{"compound": "Cu₆Ca₂Sb₅", "space_group": "#139", "method": "r2SCAN", "mean Bader basin volume (Ca) [Å³]": 15.4, "mean Bader basin volume (Cu) [Å³]": 15.9, "mean Bader basin volume (Sb) [Å³]": 29.4}